First-principles data

r2SCAN+rVV10 gives tetragonal CaGeN2 (001) on cubic SrMnO3 (100) a work of separation of 2.80 J/m², a shortest distance across of 1.79 Å and an interface dipole of -1.34 eV.
r2SCAN+rVV10 gives Ge2SiAs3 in C2/m an electrons per atom (filled shells, As 4p) of 3.4 and a band centre from the valence band top (filled shells, As 4p) of -3.33 eV.
G0W0 with spin-orbit coupling predicts that ScInTe3 in Cmc21, no. 36 has a calculated band gap of 1.35 eV.
r2SCAN+U gives MoP4O12 in C2/c, no. 15 a gap slope with pressure of 20.0 meV/GPa, a calculated gap slope with log volume of -0.70 eV, a calculated least direct gap slope with log volume of -0.81 eV, a log moment slope with log volume of 0.09 and a hydrostatic bulk modulus of 35.3 GPa.